According to r²SCAN, rhombohedral Zn₂Ni₁₅Sr₂ (R3̄m) has a ρλ figure of merit along the worst transport axis of 16.5 ×10⁻¹⁶ Ω m² and a spin polarization P of the electric current of 60 %.

According to r²SCAN+rVV10, monoclinic Cr₂MnTl₂Te₆ (C2/m) has a ρλ figure of merit along the worst transport axis of 72.2 ×10⁻¹⁶ Ω m² and a spin polarization P of the electric current of 46 %.